Computed values

crystal & symmetry & method & wavenumber ν̃ of the most intense IR line [cm-1] & IR intensity of the most intense mode [km/mol] & total IR intensity [km/mol] & maximum polar-mode LO frequency ωLO [cm-1] \\
\hline
chalcopyrite zinc germanium phosphide & I-42d & DFT-r2SCAN & 376 & 259 & 945 & 401 \\